First-principles data

According to r2SCAN with HSE06 band edges, the amorphous HfO2–crystalline MoTi interface, with 4.5 interfacial O atoms per nm² (remark: a learned potential made the glass; doubtful) has a p-type Schottky barrier height of 4.192 eV. At the r2SCAN with HSE06 band edges level, largely disordered MoTl on amorphous ZrO2 with 4.5 O/nm² between them (remark: a learned potential made the glass; doubtful) shows a p-type Schottky barrier height of 3.251 eV. At the r2SCAN with hybrid band edges level, amorphous Hf0.9Be0.1O1.9 on 4H-SiC (remark: a learned potential made the glass) shows a VBO (4H-SiC − Hf0.9Be0.1O1.9) of 2.161 eV. At the r2SCAN with HSE06 band edges level, the amorphous ZrO2–TcTi interface (remark: a learned potential made the glass; doubtful) shows a p-type Schottky barrier height of 3.95 eV. At the r2SCAN with hybrid band edges level, GaN covered by amorphous Al0.6B0.4O1.5 (remark: a learned potential made the glass) shows a VBO (GaN − Al0.6B0.4O1.5) of 1.74 eV. At the r2SCAN with HSE06 band edges level, crystalline Ti3Nb on amorphous ZrO2 with 4.5 O/nm² between them (remark: a learned potential made the glass; doubtful) shows a p-type Schottky barrier height of 4.255 eV. At the r2SCAN with HSE06 band edges level, the amorphous ZrO2–crystalline Ti3TaC4 interface (remark: a learned potential made the glass; doubtful) shows a p-type Schottky barrier height of 3.594 eV. According to r2SCAN+rVV10 with HSE06 band edges, the single-layer PbI2/VN (100) interface (remark: this method failed a lab check: a barrier's change between two contacts, against spectra) has a p-type Schottky barrier height of 2.90 eV.